[r²SCAN+U and HSE06] NiMnTeO6 (P4_2nm, #102): low-frequency dielectric constant = 13.5
[r²SCAN+rVV10] Sr5As2P6 (C2/m, #12), absolute temperature 600 K: phonon frequency below which 50% of the heat is carried = 42 cm-1, phonon frequency below which 90% of the heat is carried = 113 cm-1